{"formula": "Ba₂Au₆InSi", "sg": "No. 166", "xc": "DFT (r2SCAN)", "absorption of a small sphere in water (400 to 700 nm) [μm²/μm³]": 26, "absorption of a small sphere in water (700 to 1350 nm) [μm²/μm³]": 5.8}
{"formula": "Ti₈Al₄C₃O", "sg": "No. 164", "xc": "DFT (r2SCAN)", "absorption of a small sphere in water (400 to 700 nm) [μm²/μm³]": 14, "absorption of a small sphere in water (700 to 1350 nm) [μm²/μm³]": 6.1}
{"formula": "Sr₂CoFeO₆", "sg": "No. 139", "xc": "r²SCAN+U", "absorption of a small sphere in water (400 to 700 nm) [μm²/μm³]": 24, "absorption of a small sphere in water (700 to 1350 nm) [μm²/μm³]": 11}
{"formula": "Ta₁₂V", "sg": "No. 166", "xc": "DFT (r2SCAN)", "absorption of a small sphere in water (400 to 700 nm) [μm²/μm³]": 11, "absorption of a small sphere in water (700 to 1350 nm) [μm²/μm³]": 3.3}
{"formula": "PuB₆ (plutonium hexaboride)", "sg": "No. 221", "xc": "DFT (r2SCAN)", "absorption of a small sphere in water (400 to 700 nm) [μm²/μm³]": 15, "absorption of a small sphere in water (700 to 1350 nm) [μm²/μm³]": 6.3}
{"formula": "ScPdPtAl", "sg": "No. 216", "xc": "DFT (r2SCAN)", "absorption of a small sphere in water (400 to 700 nm) [μm²/μm³]": 29, "absorption of a small sphere in water (700 to 1350 nm) [μm²/μm³]": 4.4}
{"formula": "Ca2Cu2In", "sg": "Immm", "xc": "DFT (r2SCAN)", "absorption of a small sphere in water (400 to 700 nm) [μm²/μm³]": 32, "absorption of a small sphere in water (700 to 1350 nm) [μm²/μm³]": 4.4}
{"formula": "SrYbCd₂Bi₄", "sg": "No. 107", "xc": "r²SCAN+rVV10", "absorption of a small sphere in water (400 to 700 nm) [μm²/μm³]": 11, "absorption of a small sphere in water (700 to 1350 nm) [μm²/μm³]": 6.8}